| formula | space group | system | functional | remark | result |
|---|---|---|---|---|---|
| Sr3Al2P4 | C2/c | electrons | HSE06+SOC | - | thermoelectric power (TEP) at 600 K with doping of 1e+18 per cubic centimetre -582 uV/K; thermoelectric power (TEP) at 600 K with doping of 1e+19 per cubic centimetre -387 uV/K; thermoelectric power (TEP) at 600 K with doping of 1e+20 per cubic centimetre -213 uV/K; thermoelectric power (TEP) at 600 K with doping of 1e+21 per cubic centimetre -100 uV/K |
| WZnN2 | #194 | holes | r2SCAN+SOC | The undoped crystal's own electrons and holes change the coefficient by 10 μV/K or more up to 10¹⁸ per cm³ at 600 K and up to 10¹⁹ at 900 K, and the second set's often at heavier doping and lower temperature too. Those values, of which some even have their sign reversed, hang on the gap, and on giving electrons and holes the same relaxation time. r2SCAN usually makes a gap too narrow. HSE06 gives these bands a gap of 0.95 eV | thermoelectric power (TEP) at 600 K with doping of 1e+18 per cubic centimetre 189 uV/K; thermoelectric power (TEP) at 600 K with doping of 1e+19 per cubic centimetre 324 uV/K; thermoelectric power (TEP) at 600 K with doping of 1e+20 per cubic centimetre 154 uV/K |
| LiK3P2O7 | #20 | holes | r2SCAN+SOC | The holes are so heavy that they may hop rather than move in bands, which the calculation assumes | thermoelectric power (TEP) at 600 K with doping of 1e+18 per cubic centimetre 821 uV/K; thermoelectric power (TEP) at 600 K with doping of 1e+19 per cubic centimetre 623 uV/K; thermoelectric power (TEP) at 600 K with doping of 1e+20 per cubic centimetre 424 uV/K; thermoelectric power (TEP) at 600 K with doping of 1e+21 per cubic centimetre 225 uV/K |
| ordered ZnSe0.75S0.25 | #160 | electrons | r2SCAN+SOC | - | thermoelectric power (TEP) at 600 K with doping of 1e+18 per cubic centimetre -341 uV/K; thermoelectric power (TEP) at 600 K with doping of 1e+19 per cubic centimetre -160 uV/K; thermoelectric power (TEP) at 600 K with doping of 1e+20 per cubic centimetre -49 uV/K |
| CdSbP | #5 | holes | r2SCAN+SOC | The undoped crystal's own electrons and holes change the coefficient by 10 μV/K or more up to 10¹⁸ per cm³ at 600 K and up to 10¹⁹ at 900 K, and the second set's often at heavier doping and lower temperature too. Those values hang on the gap, and on giving electrons and holes the same relaxation time. r2SCAN usually makes a gap too narrow. HSE06 gives these bands a gap of 0.69 eV | thermoelectric power (TEP) at 600 K with doping of 1e+18 per cubic centimetre 482 uV/K; thermoelectric power (TEP) at 600 K with doping of 1e+19 per cubic centimetre 374 uV/K; thermoelectric power (TEP) at 600 K with doping of 1e+20 per cubic centimetre 196 uV/K; thermoelectric power (TEP) at 600 K with doping of 1e+21 per cubic centimetre 70 uV/K |
| In4Se3 | #58 | holes | r2SCAN+SOC | The undoped crystal's own electrons and holes change the coefficient by 10 μV/K or more up to 10¹⁸ per cm³ at 600 K and up to 10¹⁹ at 900 K, and the second set's often at heavier doping and lower temperature too. Those values, of which some even have their sign reversed, hang on the gap, and on giving electrons and holes the same relaxation time. r2SCAN usually makes a gap too narrow. HSE06 gives these bands a gap of 0.59 eV | thermoelectric power (TEP) at 600 K with doping of 1e+18 per cubic centimetre 366 uV/K; thermoelectric power (TEP) at 600 K with doping of 1e+19 per cubic centimetre 259 uV/K; thermoelectric power (TEP) at 600 K with doping of 1e+20 per cubic centimetre 100 uV/K; thermoelectric power (TEP) at 600 K with doping of 1e+21 per cubic centimetre 42 uV/K |
| SrHfV2O8 | C2/m | holes | r2SCAN+SOC | - | thermoelectric power (TEP) at 600 K with doping of 1e+18 per cubic centimetre 736 uV/K; thermoelectric power (TEP) at 600 K with doping of 1e+19 per cubic centimetre 538 uV/K; thermoelectric power (TEP) at 600 K with doping of 1e+20 per cubic centimetre 342 uV/K; thermoelectric power (TEP) at 600 K with doping of 1e+21 per cubic centimetre 162 uV/K |
| BeZnSe2 | #115 | holes | r2SCAN+SOC | - | thermoelectric power (TEP) at 600 K with doping of 1e+18 per cubic centimetre 573 uV/K; thermoelectric power (TEP) at 600 K with doping of 1e+19 per cubic centimetre 379 uV/K; thermoelectric power (TEP) at 600 K with doping of 1e+20 per cubic centimetre 210 uV/K; thermoelectric power (TEP) at 600 K with doping of 1e+21 per cubic centimetre 88 uV/K |
| TaSnF7 | #11 | holes | r2SCAN+SOC | - | thermoelectric power (TEP) at 600 K with doping of 1e+18 per cubic centimetre 804 uV/K; thermoelectric power (TEP) at 600 K with doping of 1e+19 per cubic centimetre 605 uV/K; thermoelectric power (TEP) at 600 K with doping of 1e+20 per cubic centimetre 407 uV/K; thermoelectric power (TEP) at 600 K with doping of 1e+21 per cubic centimetre 206 uV/K |
| GaSrSbO | #186 | electrons | HSE06+SOC | - | thermoelectric power (TEP) at 600 K with doping of 1e+18 per cubic centimetre -622 uV/K; thermoelectric power (TEP) at 600 K with doping of 1e+19 per cubic centimetre -424 uV/K; thermoelectric power (TEP) at 600 K with doping of 1e+20 per cubic centimetre -234 uV/K; thermoelectric power (TEP) at 600 K with doping of 1e+21 per cubic centimetre -83 uV/K |
| Bi2O9S2 | #2 | holes | r2SCAN+SOC | The holes are so heavy that they may hop rather than move in bands, which the calculation assumes | thermoelectric power (TEP) at 600 K with doping of 1e+18 per cubic centimetre 771 uV/K; thermoelectric power (TEP) at 600 K with doping of 1e+19 per cubic centimetre 573 uV/K; thermoelectric power (TEP) at 600 K with doping of 1e+20 per cubic centimetre 375 uV/K; thermoelectric power (TEP) at 600 K with doping of 1e+21 per cubic centimetre 180 uV/K |
| Sr2H3I | #164 | holes | HSE06+SOC | - | thermoelectric power (TEP) at 600 K with doping of 1e+18 per cubic centimetre 530 uV/K; thermoelectric power (TEP) at 600 K with doping of 1e+19 per cubic centimetre 333 uV/K; thermoelectric power (TEP) at 600 K with doping of 1e+20 per cubic centimetre 148 uV/K |
| elpasolite YNaRb2F6 | - | holes | r2SCAN+SOC | The holes are so heavy that they may hop rather than move in bands, which the calculation assumes | thermoelectric power (TEP) at 600 K with doping of 1e+18 per cubic centimetre 878 uV/K; thermoelectric power (TEP) at 600 K with doping of 1e+19 per cubic centimetre 680 uV/K; thermoelectric power (TEP) at 600 K with doping of 1e+20 per cubic centimetre 482 uV/K; thermoelectric power (TEP) at 600 K with doping of 1e+21 per cubic centimetre 282 uV/K |
| MgSn2F6 | P21/c | holes | r2SCAN+SOC | - | thermoelectric power (TEP) at 600 K with doping of 1e+18 per cubic centimetre 799 uV/K; thermoelectric power (TEP) at 600 K with doping of 1e+19 per cubic centimetre 601 uV/K; thermoelectric power (TEP) at 600 K with doping of 1e+20 per cubic centimetre 403 uV/K; thermoelectric power (TEP) at 600 K with doping of 1e+21 per cubic centimetre 205 uV/K |
| Al2GaN3 | #9 | holes | r2SCAN+SOC | - | thermoelectric power (TEP) at 600 K with doping of 1e+18 per cubic centimetre 787 uV/K; thermoelectric power (TEP) at 600 K with doping of 1e+19 per cubic centimetre 589 uV/K; thermoelectric power (TEP) at 600 K with doping of 1e+20 per cubic centimetre 391 uV/K; thermoelectric power (TEP) at 600 K with doping of 1e+21 per cubic centimetre 198 uV/K |
| ferroelectric TaLiO3 | - | holes | r2SCAN+SOC | - | thermoelectric power (TEP) at 600 K with doping of 1e+18 per cubic centimetre 851 uV/K; thermoelectric power (TEP) at 600 K with doping of 1e+19 per cubic centimetre 652 uV/K; thermoelectric power (TEP) at 600 K with doping of 1e+20 per cubic centimetre 455 uV/K; thermoelectric power (TEP) at 600 K with doping of 1e+21 per cubic centimetre 262 uV/K |
| cubic BAs | F-43m | electrons | HSE06+SOC | - | thermoelectric power (TEP) at 600 K with doping of 1e+18 per cubic centimetre -603 uV/K; thermoelectric power (TEP) at 600 K with doping of 1e+19 per cubic centimetre -406 uV/K; thermoelectric power (TEP) at 600 K with doping of 1e+20 per cubic centimetre -215 uV/K; thermoelectric power (TEP) at 600 K with doping of 1e+21 per cubic centimetre -76 uV/K |
| Sr7Hf(BO3)6 | R-3 | holes | HSE06+SOC | The holes are so heavy that they may hop rather than move in bands, which the calculation assumes | thermoelectric power (TEP) at 600 K with doping of 1e+18 per cubic centimetre 811 uV/K; thermoelectric power (TEP) at 600 K with doping of 1e+19 per cubic centimetre 612 uV/K; thermoelectric power (TEP) at 600 K with doping of 1e+20 per cubic centimetre 414 uV/K; thermoelectric power (TEP) at 600 K with doping of 1e+21 per cubic centimetre 215 uV/K |
| ordered PtSe0.5S1.5 | #12 | electrons | HSE06+SOC | - | thermoelectric power (TEP) at 600 K with doping of 1e+18 per cubic centimetre -666 uV/K; thermoelectric power (TEP) at 600 K with doping of 1e+19 per cubic centimetre -469 uV/K; thermoelectric power (TEP) at 600 K with doping of 1e+20 per cubic centimetre -276 uV/K; thermoelectric power (TEP) at 600 K with doping of 1e+21 per cubic centimetre -111 uV/K |
| delta′-NbN | - | holes | HSE06+SOC | - | thermoelectric power (TEP) at 600 K with doping of 1e+18 per cubic centimetre 14 uV/K; thermoelectric power (TEP) at 600 K with doping of 1e+19 per cubic centimetre 14 uV/K; thermoelectric power (TEP) at 600 K with doping of 1e+20 per cubic centimetre 14 uV/K; thermoelectric power (TEP) at 600 K with doping of 1e+21 per cubic centimetre 16 uV/K |
| SnB2O3F2 | #157 | holes | r2SCAN+SOC | - | thermoelectric power (TEP) at 600 K with doping of 1e+18 per cubic centimetre 743 uV/K; thermoelectric power (TEP) at 600 K with doping of 1e+19 per cubic centimetre 545 uV/K; thermoelectric power (TEP) at 600 K with doping of 1e+20 per cubic centimetre 349 uV/K; thermoelectric power (TEP) at 600 K with doping of 1e+21 per cubic centimetre 174 uV/K |
| Bi2YO4Cl | #123 | holes | HSE06+SOC | - | thermoelectric power (TEP) at 600 K with doping of 1e+18 per cubic centimetre 659 uV/K; thermoelectric power (TEP) at 600 K with doping of 1e+19 per cubic centimetre 461 uV/K; thermoelectric power (TEP) at 600 K with doping of 1e+20 per cubic centimetre 268 uV/K; thermoelectric power (TEP) at 600 K with doping of 1e+21 per cubic centimetre 115 uV/K |
| Nb2MgBa3O9 | #164 | electrons | HSE06+SOC | - | thermoelectric power (TEP) at 600 K with doping of 1e+18 per cubic centimetre -678 uV/K; thermoelectric power (TEP) at 600 K with doping of 1e+19 per cubic centimetre -482 uV/K; thermoelectric power (TEP) at 600 K with doping of 1e+20 per cubic centimetre -300 uV/K; thermoelectric power (TEP) at 600 K with doping of 1e+21 per cubic centimetre -150 uV/K |
| beta-In2S3 | - | holes | r2SCAN+SOC | - | thermoelectric power (TEP) at 600 K with doping of 1e+18 per cubic centimetre 681 uV/K; thermoelectric power (TEP) at 600 K with doping of 1e+19 per cubic centimetre 482 uV/K; thermoelectric power (TEP) at 600 K with doping of 1e+20 per cubic centimetre 284 uV/K; thermoelectric power (TEP) at 600 K with doping of 1e+21 per cubic centimetre 90 uV/K |
| Ni3Ca4C5 | #12 | holes | HSE06+SOC | - | thermoelectric power (TEP) at 600 K with doping of 1e+18 per cubic centimetre -7 uV/K; thermoelectric power (TEP) at 600 K with doping of 1e+19 per cubic centimetre -7 uV/K; thermoelectric power (TEP) at 600 K with doping of 1e+20 per cubic centimetre -6 uV/K; thermoelectric power (TEP) at 600 K with doping of 1e+21 per cubic centimetre -5 uV/K |
| Al3ScC3 | #194 | holes | HSE06+SOC | - | thermoelectric power (TEP) at 600 K with doping of 1e+18 per cubic centimetre 500 uV/K; thermoelectric power (TEP) at 600 K with doping of 1e+19 per cubic centimetre 307 uV/K; thermoelectric power (TEP) at 600 K with doping of 1e+20 per cubic centimetre 131 uV/K |
| SnH5C2PO3 | #9 | electrons | HSE06+SOC | - | thermoelectric power (TEP) at 600 K with doping of 1e+18 per cubic centimetre -630 uV/K; thermoelectric power (TEP) at 600 K with doping of 1e+19 per cubic centimetre -432 uV/K; thermoelectric power (TEP) at 600 K with doping of 1e+20 per cubic centimetre -234 uV/K; thermoelectric power (TEP) at 600 K with doping of 1e+21 per cubic centimetre -55 uV/K |
| Cu2HgGeTeSe3 | Cm | holes | r2SCAN+SOC | The undoped crystal's own electrons and holes change the coefficient by 10 μV/K or more up to 10¹⁹ per cm³ at 300 K, up to 10²⁰ at 600 K and up to 10²⁰ at 900 K, and the second set's often at heavier doping and lower temperature too. Those values, of which some even have their sign reversed, hang on the overlap, and on giving electrons and holes the same relaxation time. r2SCAN can close a real gap. HSE06 gives these bands a gap of 0.38 eV | thermoelectric power (TEP) at 600 K with doping of 1e+18 per cubic centimetre -50 uV/K; thermoelectric power (TEP) at 600 K with doping of 1e+19 per cubic centimetre -24 uV/K; thermoelectric power (TEP) at 600 K with doping of 1e+20 per cubic centimetre 143 uV/K; thermoelectric power (TEP) at 600 K with doping of 1e+21 per cubic centimetre 103 uV/K |
| InAgTe2 | #115 | holes | r2SCAN+SOC | The undoped crystal's own electrons and holes change the coefficient by 10 μV/K or more up to 10¹⁸ per cm³ at 300 K, up to 10¹⁹ at 600 K and up to 10²⁰ at 900 K, and the second set's often at heavier doping and lower temperature too. Those values, of which some even have their sign reversed, hang on the gap, and on giving electrons and holes the same relaxation time. r2SCAN usually makes a gap too narrow. HSE06 gives these bands a gap of 0.45 eV | thermoelectric power (TEP) at 600 K with doping of 1e+18 per cubic centimetre -67 uV/K; thermoelectric power (TEP) at 600 K with doping of 1e+19 per cubic centimetre 243 uV/K; thermoelectric power (TEP) at 600 K with doping of 1e+20 per cubic centimetre 174 uV/K; thermoelectric power (TEP) at 600 K with doping of 1e+21 per cubic centimetre 74 uV/K |
| InYS3 | #11 | holes | HSE06+SOC | - | thermoelectric power (TEP) at 600 K with doping of 1e+18 per cubic centimetre 690 uV/K; thermoelectric power (TEP) at 600 K with doping of 1e+19 per cubic centimetre 492 uV/K; thermoelectric power (TEP) at 600 K with doping of 1e+20 per cubic centimetre 297 uV/K; thermoelectric power (TEP) at 600 K with doping of 1e+21 per cubic centimetre 125 uV/K |
| TiYO3F | #12 | electrons | r2SCAN+SOC | The electrons are so heavy that they may hop rather than move in bands, which the calculation assumes | thermoelectric power (TEP) at 600 K with doping of 1e+18 per cubic centimetre -779 uV/K; thermoelectric power (TEP) at 600 K with doping of 1e+19 per cubic centimetre -580 uV/K; thermoelectric power (TEP) at 600 K with doping of 1e+20 per cubic centimetre -381 uV/K; thermoelectric power (TEP) at 600 K with doping of 1e+21 per cubic centimetre -177 uV/K |
| MgZnO2 | Pna21 | electrons | r2SCAN+SOC | - | thermoelectric power (TEP) at 600 K with doping of 1e+18 per cubic centimetre -435 uV/K; thermoelectric power (TEP) at 600 K with doping of 1e+19 per cubic centimetre -242 uV/K; thermoelectric power (TEP) at 600 K with doping of 1e+20 per cubic centimetre -87 uV/K |